We ran r2SCAN on PtCu3 (space group Pm-3m) (-1% biaxial strain in the (110) plane) (remark: doubtful) and found that its mean Fermi velocity is 5.635 10⁵ m/s.
When Ir3Li (space group P4/mmm) is calculated with LDA, the mean Fermi velocity is 4.763 10⁵ m/s.
We ran MS1 on NiAs-type scandium monotelluride (space group P63/mmc, no. 194) (-0.8% uniaxial deformation along [11-20]) (remark: doubtful) and found that its mean Fermi velocity is 3.296 10⁵ m/s.
When VWNbRu (space group F-43m) is calculated with LDA (remark: doubtful), the mean Fermi velocity is 2.919 10⁵ m/s.